Simulation summary

| compound | space group | method | result |
|---|---|---|---|
| Ce3LiS6 | Cmc2_1, no. 36 | r2SCAN | field gradient Vzz (Li) -0.052 ×10²¹ V/m²; field gradient's asymmetry (Li) 0.07; quadrupole coupling size (Li) 0.050 MHz; highest NQR line (Li) 0.025 MHz |
| Cr3Zn3O8 | R-3m, no. 166 | r²SCAN+U | field gradient Vzz (Cr) 1.75 ×10²¹ V/m²; field gradient's asymmetry (Cr) 0.99; quadrupole coupling size (Cr) 6.34 MHz; highest NQR line (Cr) 3.65 MHz |
| SnRh5B2 | Immm, no. 71 | r2SCAN | field gradient Vzz (Sn) 12.4 ×10²¹ V/m²; field gradient's asymmetry (Sn) 0.10; field gradient Vzz (B) 0.24 ×10²¹ V/m²; field gradient's asymmetry (B) 0.58; quadrupole coupling size (B) 0.232 MHz; highest NQR line (B) 0.123 MHz |
| PuCu2Na2S4 | C2/m, no. 12 | r2SCAN | field gradient Vzz (Na) 0.51 ×10²¹ V/m²; field gradient's asymmetry (Na) 0.44; quadrupole coupling size (Na) 1.28 MHz; highest NQR line (Na) 0.663 MHz; field gradient Vzz (Cu) 0.85 ×10²¹ V/m²; field gradient's asymmetry (Cu) 0.78 |
| CrBiS2 | R-3m, no. 166 | r2SCAN | field gradient Vzz (Bi) 69.2 ×10²¹ V/m²; field gradient's asymmetry (Bi) 0.00; quadrupole coupling size (Bi) 706 MHz; highest NQR line (Bi) 118 MHz; field gradient Vzz (Cr) 1.16 ×10²¹ V/m²; field gradient's asymmetry (Cr) 0.00 |
| Zn2Ir7Y3 | R-3m, no. 166 | r2SCAN | field gradient Vzz (Zn) -8.44 ×10²¹ V/m²; field gradient's asymmetry (Zn) 0.00; quadrupole coupling size (Zn) 24.9 MHz; highest NQR line (Zn) 7.47 MHz |
| BiSn3Te6 | P21/m | r²SCAN+rVV10 | field gradient Vzz (Bi) 1.25 ×10²¹ V/m²; field gradient's asymmetry (Bi) 0.14; quadrupole coupling size (Bi) 12.7 MHz; highest NQR line (Bi) 2.12 MHz |
| MgBa | Imma, no. 74 | r2SCAN | field gradient Vzz (Ba) -2.92 ×10²¹ V/m²; field gradient's asymmetry (Ba) 0.06; quadrupole coupling size (Ba) 16.6 MHz; highest NQR line (Ba) 8.33 MHz; field gradient Vzz (Mg) -0.28 ×10²¹ V/m²; field gradient's asymmetry (Mg) 0.82 |